Computed values

[SevenNet-l3i5 (machine-learned potential)] In3YLa2Se6 in C2/m, no. 12: cell volume V (24 atoms) = 765.8 Å³, volume per atom = 31.91 Å³
[r2SCAN] Al2Y13 in P-1, no. 2: unit cell volume = 464.2 Å³, number of atoms in the cell = 15
[PBEsol] CuRu in P-6m2, no. 187: conventional cell volume (Z = 1) = 25.26 Å³
[r2SCAN+U+rVV10] MnAgTl2Br6 in R-3, no. 148: unit cell volume (hexagonal axes) = 867.3 Å³, number of atoms in the cell = 30
[r2SCAN+rVV10] MoZrAlS5 in R-3m, no. 166: unit cell volume (hexagonal axes, 192 atoms) = 3780 Å³
[r2SCAN+SOC] ordered Hg0.25Zn0.75S in R3m, no. 160: volume of the conventional unit cell (hexagonal axes) = 503.3 Å³, number of atoms in the cell = 24
[AM05] InPd2Au in I4/mmm, no. 139: cell volume (8 atoms) = 129.9 Å³
[r2SCAN] Zn2MgTe3 in Imm2, no. 44: unit cell volume = 363.2 Å³, number of atoms in the cell = 12, volume per atom = 30.27 Å³
[r2SCAN+D3(BJ)] C4H10Cl2N10Zn in C2/c, no. 15: unit cell volume = 1154 Å³, number of formula units Z = 4
[r2SCAN] SrCuO in P4/nmm: cell volume V = 559.1 Å³, number of formula units Z = 12
[PET-OMat-S (machine-learned potential)] Mn2Fe2Al7 in C2/m: conventional cell volume (Z = 2) = 297.4 Å³
[PBEsol] Cd2GeSe4 in I-42m: unit cell volume = 386.4 Å³, number of formula units Z = 2